Task: estimate the PBEsol result for Ga3PAsSb (space group P3m1) (+2% [0001] uniaxial strain, lateral dimensions fixed).
Answer: strain energy per atom 3.643 meV per atom and uniaxial stress (tension positive) 2.596 GPa

Task: estimate the GFN1-xTB (tight binding) result for SiGe (space group P-6m2) (-1.5% biaxial strain in the (10-10) plane).
Answer: strain energy per atom 4.880 meV per atom and mean in-plane stress (negative in compression) -2.216 GPa

Task: estimate the GFN1-xTB (tight binding) result for TiSi4C5 (space group I-4) (ε_biax = +3.6% in the (001) plane).
Answer: strain energy per atom 23.60 meV per atom and mean in-plane stress (negative in compression) 9.138 GPa

Q: What does PET-OMAD-S (machine-learned potential) give for strontium yttrium selenide (SrY4Se5) (space group R-3m) (under +0.75% shear between [0001] and [1-100])?
A: The strain energy per atom is 0.246 meV per atom and the shear stress is 0.436 GPa.

Q: What does SevenNet-0 (machine-learned potential) give for tantalum silicide (TaSi) (space group Pnma) (+1% [001] uniaxial strain, lateral dimensions fixed)?
A: The strain energy per atom is 1.283 meV per atom and the uniaxial stress (tension positive) is 2.642 GPa.

Q: What does r2SCAN give for scandium indium gallium nitride (ScIn2GaN4) (space group C2/m) (+3% biaxial (010) strain at constant perpendicular cell length) (remark: doubtful: two programs disagree under PBEsol)?
A: The strain energy per atom is 28.05 meV per atom.

Task: estimate the r2SCAN result for GaSc2N3 (space group Cmcm) (-1.5% biaxial strain in the (100) plane).
Answer: strain energy per atom 4.822 meV per atom and mean in-plane stress (negative in compression) -3.917 GPa

Q: What does r2SCAN give for ordered Ge6.5Si0.5C (space group Cm) (-1% [001] uniaxial strain)?
A: The strain energy per atom is 0.906 meV per atom and the uniaxial stress (tension positive) is -1.567 GPa.

Task: estimate the PBEsol result for titanium dioxide(B) (+1% [010] uniaxial strain, lateral dimensions fixed).
Answer: strain energy per atom 1.199 meV per atom and uniaxial stress (tension positive) 3.220 GPa

Task: estimate the SevenNet-0 (machine-learned potential) result for manganese germanide (Mn2Ge) (space group P6_3/mmc) (ε_biax = +1% in the (0001) plane).
Answer: strain energy per atom 1.893 meV per atom and mean in-plane stress (negative in compression) 2.295 GPa

Q: What does N12 give for alpha-Mg2V2O7 (space group P21/c) (-2% uniaxial strain along [010])?
A: The strain energy per atom is 2.176 meV per atom and the uniaxial stress (tension positive) is -2.769 GPa.

Task: estimate the LDA result for cinnabar-type mercury selenide (ε_biax = -1.5% in the (11-20) plane).
Answer: strain energy per atom 2.709 meV per atom and mean in-plane stress (negative in compression) -1.217 GPa